RbGa3S5 (P2_1/c, no. 14) by r2SCAN+rVV10 => avg. Bader vol. (Rb) 29.8 Å³, avg. Bader vol. (Ga) 12.4 Å³, avg. Bader vol. (S) 31.0 Å³
Ca2NiGa (R3m) by r2SCAN+rVV10 => avg. Bader vol. (Ca) 24.5 Å³, avg. Bader vol. (Ni) 29.1 Å³, avg. Bader vol. (Ga) 29.4 Å³
Ag2CdTiS4 (I-42m) by DFT (r2SCAN) => avg. Bader vol. (Ag) 21.9 Å³, avg. Bader vol. (Cd) 20.2 Å³, avg. Bader vol. (Ti) 10.6 Å³, avg. Bader vol. (S) 27.9 Å³
MgHf2C (R-3m, no. 166) by DFT (r2SCAN) => avg. Bader vol. (Mg) 11.7 Å³, avg. Bader vol. (Hf) 23.1 Å³, avg. Bader vol. (C) 14.2 Å³
LaSc4S6 (Cmcm, no. 63) by DFT (r2SCAN) => avg. Bader vol. (La) 20.2 Å³, avg. Bader vol. (Sc) 10.7 Å³, avg. Bader vol. (S) 26.0 Å³
La8MgAg2 (C2/m, no. 12) by DFT (r2SCAN) => avg. Bader vol. (La) 32.6 Å³, avg. Bader vol. (Mg) 32.9 Å³, avg. Bader vol. (Ag) 33.6 Å³
CaAg2GeBr6 (C2/c, no. 15) by r2SCAN+rVV10 => avg. Bader vol. (Ag) 22.2 Å³, avg. Bader vol. (Ca) 13.9 Å³, avg. Bader vol. (Ge) 18.1 Å³, avg. Bader vol. (Br) 35.7 Å³
RbGeBrF2 (P21/m) by r2SCAN+rVV10 => avg. Bader vol. (Rb) 27.3 Å³, avg. Bader vol. (Ge) 20.6 Å³, avg. Bader vol. (Br) 38.9 Å³, avg. Bader vol. (F) 17.0 Å³
BaAgZnGe2 (I-4m2) by DFT (r2SCAN) => avg. Bader vol. (Ba) 25.6 Å³, avg. Bader vol. (Ag) 21.5 Å³, avg. Bader vol. (Zn) 17.3 Å³, avg. Bader vol. (Ge) 23.6 Å³
BaCaAu2 (Amm2, no. 38) by DFT (r2SCAN) => avg. Bader vol. (Ba) 27.8 Å³, avg. Bader vol. (Ca) 16.6 Å³, avg. Bader vol. (Au) 37.0 Å³
BiMnCl6 (C2, no. 5) by r2SCAN+U+rVV10 => avg. Bader vol. (Bi) 20.4 Å³, avg. Bader vol. (Mn) 9.5 Å³, avg. Bader vol. (Cl) 30.7 Å³
TlTbS2 (R-3m, no. 166) by r2SCAN+rVV10 => avg. Bader vol. (Tl) 29.4 Å³, avg. Bader vol. (Tb) 16.1 Å³, avg. Bader vol. (S) 29.0 Å³
Cd(NO3)(OH) (P2_1/c, no. 14) by DFT (r2SCAN) => avg. Bader vol. (Cd) 15.4 Å³, avg. Bader vol. (N) 5.4 Å³, avg. Bader vol. (H) 1.9 Å³, avg. Bader vol. (O) 13.9 Å³
Cs2Li2SiO4 (P-1, no. 2) by DFT (r2SCAN) => avg. Bader vol. (Cs) 32.1 Å³, avg. Bader vol. (Li) 3.0 Å³, avg. Bader vol. (Si) 2.9 Å³, avg. Bader vol. (O) 17.6 Å³
Fr2P3 (Fmmm, no. 69) by r2SCAN+rVV10 => avg. Bader vol. (Fr) 44.1 Å³, avg. Bader vol. (P) 30.6 Å³
Ba2Cu4USe6 (P2_1/c, no. 14) by DFT (r2SCAN) => avg. Bader vol. (Ba) 27.0 Å³, avg. Bader vol. (Cu) 13.6 Å³, avg. Bader vol. (U) 20.3 Å³, avg. Bader vol. (Se) 29.9 Å³